Computed values

Calculations on CoGa2O4 (space group Imma) with r²SCAN+U yield a net magnetic moment per formula unit of 0.00 μB.

With DFT-r2SCAN, we obtain for ScOsSi (space group P4/nmm, no. 129) a magnetic moment of 0.00 μB per formula unit.

With DFT-r2SCAN, we obtain for ThRh$_2$Cu (space group P4/mmm, no. 123) a magnetic moment per formula unit of 0.00 μB.

Calculations on NaLi4 (space group R-3m) with DFT-PBE yield a magnetic moment of 0.00 μB/formula unit.